First-principles data

orthorhombic MgPtSe2 in Immm, #71 was studied in r2SCAN+rVV10, where its ε2^inter(3 eV) equals 12 and its ε2^inter(5 eV) equals 6.6.